First-principles data

| Crystal | Space group | System | Theory | Remark | Result | experimental value |
|---|---|---|---|---|---|---|
| orthorhombic K3AuGe4 | Pmmn, No. 59 | - | r2SCAN | - | electron Frohlich coupling 1.20; electron polaron binding 15 meV; electron polaron mass 0.71 m_e; mean longitudinal polar phonon 12 meV | - |
| orthorhombic Ba3AlP3 | Pnma, No. 62 | - | r2SCAN+rVV10 | - | mean Bader charge (Ba) 1.31 e; mean Bader charge (Al) 1.95 e; mean Bader charge (P) -1.96 e | - |
| IrAl3 | P63/mmc | - | r2SCAN with the coupling to phonons | - | Sommerfeld coefficient γ in r2SCAN 3.48 mJ/(mol K²) | - |
| tetragonal MgYScNi2 | I-4m2, No. 119 | - | AM05 | - | density of states within about 0.2 eV of the Fermi level 0.864 states/eV per atom | - |
| tetragonal Fr4Sr3F10 | I4/mmm, No. 139 | - | r2SCAN | - | mean Bader basin volume (Fr) 40.7 Å³; mean Bader basin volume (Sr) 16.4 Å³; mean Bader basin volume (F) 17.9 Å³ | - |
| orthorhombic C6H8MnN2O4S | Cmcm, No. 63 | - | r2SCAN+rVV10 shifted to the HSE06 gap | - | refractive index at long wavelengths 1.79; electronic permittivity 3.19; refractive index at 589 nm 1.83; birefringence at long wavelengths 0.131; birefringence at 589 nm 0.157; Abbe number 25 | - |
| orthorhombic MnAu3Ga | Cmcm, No. 63 | - | r2SCAN | - | electrons per atom (filled shells, Mn 3d) 5.5; band centre from the Fermi level (filled shells, Mn 3d) -3.50 eV; electrons per atom (filled shells, Au 5d) 9.7; band centre from the Fermi level (filled shells, Au 5d) -5.10 eV; electrons per atom (filled shells, Ga 4s) 1.4; band centre from the Fermi level (filled shells, Ga 4s) -6.98 eV | - |
| Mo on BeTe(110) | - | - | r2SCAN with HSE06 band edges | this method failed a lab check: a barrier's change between two contacts on one III–V crystal; this method failed a lab check: a barrier's change between two nitrides or other such compounds on Si or Ge | electron barrier 1.45 eV; hole barrier 0.96 eV | - |
| cubic Sc2ZnGa | Fm-3m, No. 225 | - | r2SCAN | - | bulk modulus 85 GPa | - |
| tetragonal ScTi2InC | P4/mmm, No. 123 | - | r2SCAN | - | interband ε2 (3 eV) 15; interband ε2 (5 eV) 10 | - |
| Au(111)/anatase-structured TiO2(101) stack | - | - | r2SCAN+rVV10 | this method failed a lab check: a work of adhesion's change between two substrates | work of separation 0.58 J/m²; work of adhesion (at most twice the metal's surface energy) 0.58 J/m²; contact angle 122 degrees | Au on TiO2: work of adhesion = 0.71 J/m² ((110) face, solid metal particles, ultrahigh vacuum, HRSEM particle shape) |
| monoclinic FePS | P21/c, No. 14 | - | r2SCAN | - | rms displacement at 298 K (Fe, a) 0.048 Å; rms displacement at 298 K (Fe, b) 0.048 Å; rms displacement at 298 K (Fe, c) 0.047 Å; rms displacement at 298 K (P, a) 0.057 Å; rms displacement at 298 K (P, b) 0.056 Å; rms displacement at 298 K (P, c) 0.058 Å | - |
| RbTl2In3Cl6 | C2/m | - | r2SCAN+rVV10 | - | distance to the next valence band 0.24 eV | - |
| Pbcn W2C(101) on R-3m GaGeTe(0001) | - | - | r2SCAN+rVV10 | - | shortest distance across 2.72 Å; interface dipole -0.181 eV | - |
| Pb2CdSnTe4 | R3m | +2% uniaxial strain along [0001] | r2SCAN | - | lowest optical phonon at the zone centre (negative if imaginary) 30.13 cm⁻¹ | - |
| rhombohedral Sc8P3Te4Se | R-3m, No. 166 | - | r2SCAN | - | resistivity times mean free path along worst axis 60.5 ×10⁻¹⁶ Ω m² | - |
| monoclinic Au2TeSe | Cm, No. 8 | - | r2SCAN+rVV10 | - | elastic constant (C46) 5.4 GPa | - |
| orthorhombic ZrSnO4 | Cmmm, No. 65 | at 4 GPa | LDA | without LO-TO splitting | highest zone-center phonon 782 cm-1 | - |
| rhombohedral C8H2Ni2O6 | R3m, No. 160 | - | HSE06 | - | calculated least direct gap 3.80 eV | - |
| Pd(110) on a Sr2Nb2O7(010) substrate | - | - | r2SCAN+rVV10 | this method failed a lab check: work of separation | work of separation 1.25 J/m² | - |
| monoclinic caesium hydrogen sulphate | P21/m, No. 11 | - | r2SCAN | - | hole mass (at 3° from a) 17 m_e; hole mass (along b) 26 m_e | - |
| hexagonal Y3Ni2PdAl3 | P-62m, No. 189 | - | r2SCAN | metallic, and in good metals electrons carry most of the heat | bulk over shear modulus 3.07; longitudinal sound speed 5.03 km/s; transverse sound speed 2.40 km/s; mean sound speed 2.70 km/s; Debye temperature 303 K; minimum lattice thermal conductivity 0.78 W/(m K) | - |
| rhombohedral InGaMgO4 | R3m, No. 160 | - | HSE06 | - | calculated smallest direct gap 3.910 eV | - |
| orthorhombic LuGaO3 | - | at 600 K | r2SCAN | - | frequency below which heat is carried (50%) 64 cm-1; frequency below which heat is carried (90%) 284 cm-1 | - |
| orthorhombic La3Ru8B6 | Fmmm, No. 69 | - | r2SCAN | - | resistivity times mean free path along worst axis 20.1 ×10⁻¹⁶ Ω m² | - |
| cubic barium yttrium ruthenium oxide | Fm-3m, No. 225 | - | r2SCAN | - | electrons per atom (filled shells, O 2p) 5.0; band centre from the valence band top (filled shells, O 2p) -2.55 eV | - |
| triclinic BaCuP2O7 | P-1, No. 2 | - | r2SCAN | - | magnetic moment 0.00 μB/atom | - |
| monoclinic La4RhPtBr2 | P2/m, No. 10 | - | r2SCAN+rVV10 | - | electrons per atom (filled shells, La 5d) 2.0; band centre from the Fermi level (filled shells, La 5d) -2.45 eV; electrons per atom (filled shells, La 4f) 0.2; band centre from the Fermi level (filled shells, La 4f) -2.67 eV; electrons per atom (filled shells, Rh 4d) 8.3; band centre from the Fermi level (filled shells, Rh 4d) -2.97 eV | - |
| orthorhombic LaIn | Pmma, No. 51 | - | r2SCAN | - | colour CIELAB (L*) 81; colour CIELAB (a*) 1; colour CIELAB (b*) 0.00; colour CIELAB (C*) 1 | - |
| La2Cu7In3 | P2/m | - | r2SCAN | - | unscreened plasma energy of free electrons 4.44 eV; least unscreened plasma energy over polarisations 3.88 eV; lowest plasmon 12.17 eV; plasmonic quality −ε1/ε2 at 633 nm 0.37; sunlight absorbed by an opaque piece 36 %; daylight through a 10 nm film 31 % | - |
| orthorhombic Nb2Ru2Zn | Cmcm, No. 63 | - | r2SCAN | - | absorption of a small sphere in water (400 to 700 nm) 7.3 μm²/μm³; absorption of a small sphere in water (700 to 1350 nm) 3.4 μm²/μm³ | - |
| tetragonal Na2HgO2 | I4/mmm, No. 139 | - | HSE06 | - | calculated least direct gap 3.04 eV | - |